- V4Ni2Pd (space group Cmmm): PBEsol conventional cell volume (Z = 2) 175.3 Å³, volume per atom 12.52 Å³
- Au$_2$Ta$_3$ (space group I4/mmm): r2SCAN conventional cell volume 175.5 Å³, number of formula units Z 2